First-principles data

crystal  space group  functional  conventional cell volume (hexagonal axes, 12 atoms) [Å³]  volume per atom [Å³]
Al$_{2}$NP  R3m  GGA-PBE  183.4  15.28